strained cells' levels (r2SCAN, without spin-orbit coupling) run on NaSn [I41/acd] finished: hole deformation potential Ξ_h = 1.1 eV
strained cells' levels (r2SCAN, without spin-orbit coupling) run on cubic K₂Zn₃Sn₂Sb₆ [I-43m], temperature: 600, bands: hse06, carriers: holes, doping: 19 finished: hole deformation potential Ξ_h = 3.6 eV